Simulation summary

DFT-r2SCAN run on BiO3Sc [No. 161] finished: theoretical logarithmic volume derivative of the minimum direct bandgap = 2.04 eV, bulk modulus −V(∂P/∂V) = 80.5 GPa
DFT-r2SCAN run on PRuS [No. 14] finished: theoretical logarithmic volume derivative of the minimum direct bandgap = -1.83 eV, bulk modulus −V(∂P/∂V) = 184 GPa